Calculations on Hf2PdH2 [I4/mmm] with r²SCAN yield a density of 12.38 g/cm³, a formation energy ΔE_cp relative to the most competing phases of 52 meV/atom and an electronic density of states at the Fermi level N(E_F) of 0.73 per eV per atom.
With r²SCAN, we obtain for Zr5Tl3 [I4/mcm] a density of 9.64 g/cm³, a formation energy ΔE_cp relative to the most competing phases of -30 meV/atom, a cohesion energy of 4.53 eV/atom and an electronic density of states at the Fermi level N(E_F) of 0.60 per eV per atom.
Calculations on Fe2CoRuSb8 [P2/m] with r²SCAN yield a density of 8.34 g/cm³, a formation energy ΔE_cp relative to the most competing phases of 75 meV/atom, a cohesion energy of 3.44 eV/atom and an electronic density of states at the Fermi level N(E_F) of 0.27 per eV per atom.
With r²SCAN, we obtain for Ba2TaSbO6 [R3] a density of 6.91 g/cm³, a formation energy ΔE_cp relative to the most competing phases of 110 meV/atom and a cohesion energy of 5.90 eV/atom.
With r²SCAN, we obtain for γ0-lithium magnesium orthosilicate a density of 2.59 g/cm³, a formation energy ΔE_cp relative to the most competing phases of -20 meV/atom and a cohesion energy of 5.43 eV/atom.
Calculations on cubic pyrochlore yttrium pyrogermanate with r²SCAN yield a density of 5.93 g/cm³, a formation energy ΔE_cp relative to the most competing phases of -48 meV/atom and a cohesion energy of 6.12 eV/atom.
With r²SCAN, we obtain for YAu9 [P4/m] (spin-restricted) a density of 16.76 g/cm³, a cohesion energy of 3.78 eV/atom and an electronic density of states at the Fermi level N(E_F) of 0.298 per eV per atom.
With r²SCAN, we obtain for RbVB2O6 [P21/c] a density of 2.74 g/cm³, a formation energy ΔE_cp relative to the most competing phases of 53 meV/atom and a cohesion energy of 5.97 eV/atom.
With r2SCAN+rVV10, we obtain for BaHgSn [P63mc] a density of 7.59 g/cm³, a cohesion energy of 2.86 eV/atom and an electronic density of states at the Fermi level N(E_F) of 0.08 per eV per atom.
With PBE, we obtain for PrRh2Si2 [I4/mmm] a density of 7.71 g/cm³, a formation energy ΔE_cp relative to the most competing phases of -77 meV/atom and an electronic density of states at the Fermi level N(E_F) of 0.55 per eV per atom.
With PBEsol, we obtain for Ba2Mg4Sb3As [Cm] a density of 4.447 g/cm³, an average nearest-neighbor distance ⟨d_NN⟩ of 2.919 Å, a unit cell dimension a of 17.87 Å, a lattice constant b of 4.689 Å, a unit cell dimension c of 8.119 Å and a lattice angle β of the conventional cell of 117.0 deg.
With r²SCAN, we obtain for ThCoP [I41md] a density of 9.89 g/cm³, a formation energy ΔE_cp relative to the most competing phases of 49 meV/atom, a cohesion energy of 5.80 eV/atom and an electronic density of states at the Fermi level N(E_F) of 0.59 per eV per atom.
With r2SCAN+D4, we obtain for C10H10O4S2 [P-1] a density of 1.56 g/cm³ and a formation energy ΔE_cp relative to the most competing phases of 161 meV/atom.
With r2SCAN+rVV10, we obtain for Mg4HgS5 [P-3m1] a density of 4.03 g/cm³, a formation energy ΔE_cp relative to the most competing phases of 55 meV/atom and a cohesion energy of 3.69 eV/atom.
Calculations on Li3OsO4 [P2/c] with r²SCAN yield a density of 6.33 g/cm³ and a cohesion energy of 4.82 eV/atom.
Calculations on LiTaOF4 [C2] with r2SCAN+rVV10 yield a density of 5.21 g/cm³ and a cohesion energy of 5.73 eV/atom.